Calculated properties

rhombohedral Zr2ZnC (R-3m) by r2SCAN meta-GGA => wavelength of the reflectance dip 540 nm, reflectance at the dip 37 %
orthorhombic Ba2Pt3 (Cmce) by r2SCAN meta-GGA => ε_2 at 0.5 eV excluding the intraband (Drude) term 24, ε_2 at 0.75 eV excluding the intraband (Drude) term 19, ε_2 at 1 eV excluding the intraband (Drude) term 16, ε_2 at 1.25 eV excluding the intraband (Drude) term 17, ε_2 at 1.5 eV excluding the intraband (Drude) term 19, ε_2 at 2 eV excluding the intraband (Drude) term 13